[r²SCAN+rVV10 with HSE06 band edges] Fm-3m CoSi2(110) on P63/mmc MoTe2(0001) (remark: this method failed a lab check: a barrier's change between two metals on one substrate): electron barrier = 0.384 eV, hole barrier = 0.824 eV
[r²SCAN with HSE06 band edges] VPd₂/Si(110) interface (remark: this method failed its lab check): electron barrier = 0.63 eV, hole barrier = 0.49 eV
[r²SCAN with HSE06 band edges] PdSi/Si(100) interface, with interfacial La (remark: this method failed its lab check): electron barrier = 0.36 eV, hole barrier = 0.75 eV
[r²SCAN with hybrid band edges] amorphous Y0.7Hf0.3O1.65 on InGaAs2 (remark: a learned potential made the glass; this method failed its lab check): electron barrier = 2.789 eV, hole barrier = 2.582 eV
[r²SCAN with HSE06 band edges] RhIn/Ge(100) interface (remark: this method failed its lab check): electron barrier = 0.66 eV, hole barrier = -0.01 eV
[r²SCAN+rVV10 with HSE06 band edges] Cu(111) on Y2Si2O7(110) (thortveitite structure): electron barrier = 2.54 eV
[r²SCAN+rVV10 with HSE06 band edges] cubic BaMoO₃(100) contact on monoclinic HfO₂(111) (remark: this method failed a lab check: a barrier's change between two metals on one substrate): electron barrier = 1.36 eV, hole barrier = 4.30 eV
[r²SCAN+rVV10 with HSE06 band edges] Fd-3m MgCu2(100) on R-3c AlF3(01-12) (remark: this method failed a lab check: a barrier's change between two metals on one substrate): electron barrier = 3.56 eV, hole barrier = 7.18 eV
[r²SCAN+rVV10 with HSE06 band edges] tetragonal Sn(101) contact on trigonal Pd₃P₂S₈(0001) (remark: this method failed a lab check: a barrier's change between two metals on one substrate): electron barrier = 0.378 eV, hole barrier = 2.15 eV
[r²SCAN with HSE06 band edges] WSi₂/BAs(110) interface (remark: this method failed a lab check: a barrier's change between two contacts on one III–V crystal; this method failed a lab check: a barrier's change between two nitrides or other such compounds on Si or Ge): electron barrier = 1.51 eV, hole barrier = 0.25 eV
[r²SCAN+rVV10 with HSE06 band edges] GaTe monolayer in contact with Zn(101̄0) (remark: this method failed a lab check: a barrier's change between two contacts, against spectra): electron barrier = 0.677 eV, hole barrier = 1.45 eV
[r²SCAN with hybrid band edges] B₀.₉Ti₀.₁O₁.₅₅ on a GaN substrate (remark: a learned potential made the glass; this method failed a lab check: barrier for electrons): electron barrier = 2.946 eV
[r²SCAN with HSE06 band edges] Pt₅Ga₃/diamond(100) interface (remark: this method failed its lab check): electron barrier = 4.67 eV, hole barrier = 0.62 eV
[r²SCAN+rVV10 with HSE06 band edges] Pnma SrRuO3(101) on Fm-3m MgS(100) (remark: this method failed a lab check: a barrier's change between two metals on one substrate): electron barrier = 2.67 eV, hole barrier = 1.17 eV
[r²SCAN+rVV10 with HSE06 band edges] cubic TiN(100) contact on rhombohedral SmSI(0001) (remark: this method failed a lab check: a barrier's change between two metals on one substrate; 4f levels left out): electron barrier = 0.397 eV, hole barrier = 2.78 eV
[r²SCAN with HSE06 band edges] Pd/Si(110) interface: electron barrier = 0.584 eV, hole barrier = 0.535 eV; vs measured: Pd on Si: Schottky barrier for electrons = 0.77 eV (n-type Si), Schottky barrier for holes = 0.488 eV (p-type, I-V)
[r²SCAN+rVV10 with HSE06 band edges] face-centered cubic Pt(100) contact on zircon-type HfSiO₄(110) (remark: this method failed a lab check: a barrier's change between two metals on one substrate): electron barrier = 2.97 eV, hole barrier = 4.32 eV
[r²SCAN+rVV10 with HSE06 band edges] cubic NiAl(110) contact on monoclinic Al₂O₃(100) (remark: this method failed a lab check: a barrier's change between two metals on one substrate): electron barrier = 2.49 eV, hole barrier = 4.15 eV
[r²SCAN+rVV10 with HSE06 band edges] hexagonal Nb₂AlC(0001) contact on cubic C(111) (remark: this method failed a lab check: a barrier's change between two metals on one substrate): electron barrier = 4.45 eV, hole barrier = 0.86 eV
[r²SCAN+rVV10 with HSE06 band edges] Cmcm TiSi2(010) on P41212 SiO2(001) (remark: this method failed a lab check: a barrier's change between two metals on one substrate): electron barrier = 2.65 eV, hole barrier = 4.91 eV
[r²SCAN+rVV10 with HSE06 band edges] cubic RuAl(110) contact on cubic ZrOS(110) (remark: this method failed a lab check: a barrier's change between two metals on one substrate): electron barrier = 0.928 eV, hole barrier = 2.55 eV
[r²SCAN+rVV10 with HSE06 band edges] SnS monolayer in contact with Cr(100) (remark: the sheet didn't stay whole; this method failed a lab check: a barrier's change between two contacts, against spectra): electron barrier = 0.535 eV, hole barrier = 1.602 eV
[r²SCAN+rVV10 with HSE06 band edges] Cu(111)/Ga₂O₃(112̄0) (corundum structure): electron barrier = 0.805 eV; vs measured: Cu on Ga2O3 (β): Schottky barrier for electrons = 1.13 eV (n-type, doping 5-8E18 per cm3, e-beam evaporated contact, ideality factor 1.53, I-V)
[r²SCAN with HSE06 band edges] CoAl/AlP(001) interface (remark: this method failed a lab check: a barrier's change between two contacts on one III–V crystal; this method failed a lab check: a barrier's change between two nitrides or other such compounds on Si or Ge): electron barrier = 0.731 eV, hole barrier = 1.53 eV
[DFT-HSE06] substitutional Pt on the Ni site at the NiGe(001)/Ge(001) interface, 1.03·10¹⁴ at./cm² (remark: the Fermi level reaches a band edge; an idealized interface; the same calculation in r2SCAN failed its lab check): electron barrier = 0.72 eV, hole barrier = 0.02 eV
[r²SCAN with HSE06 band edges] Lu₃Si₅/Si(111) interface (remark: this method failed its lab check): electron barrier = 0.15 eV, hole barrier = 0.97 eV
[r²SCAN+rVV10 with HSE06 band edges] P42/mnm MoO2(001) on P213 RuSi(100) (remark: this method failed a lab check: a barrier's change between two metals on one substrate): electron barrier = 0.42 eV, hole barrier = 0.28 eV
[r²SCAN+rVV10 with HSE06 band edges] P63/mmc Ru(0001) on Immm Sr2PdO3(001) (remark: this method failed a lab check: a barrier's change between two metals on one substrate): electron barrier = 0.63 eV, hole barrier = 1.40 eV
[r²SCAN with hybrid band edges] Ho₀.₉Zr₀.₁O₁.₁₃N₀.₂₈ on a GaN substrate (remark: a learned potential made the glass; this method failed a lab check: barrier for electrons; 4f levels left out): electron barrier = 1.25 eV
[r²SCAN with HSE06 band edges] Ag/ZnS(001) interface (remark: this method failed a lab check: a barrier's change between two contacts on one III–V crystal; this method failed a lab check: a barrier's change between two nitrides or other such compounds on Si or Ge): electron barrier = 1.89 eV, hole barrier = 1.47 eV; vs measured: Ag on ZnS: Schottky barrier for electrons = 1.65 eV (300 K, n-type)
[r²SCAN+rVV10 with HSE06 band edges] I4/mcm Mo5Si3(100) on 4H SiC(10-10) (remark: this method failed a lab check: a barrier's change between two metals on one substrate): electron barrier = 1.61 eV, hole barrier = 1.53 eV
[r²SCAN with HSE06 band edges] Ta₂Ni/AlN(0001) interface (remark: this method failed its lab check): electron barrier = 2.92 eV, hole barrier = 2.69 eV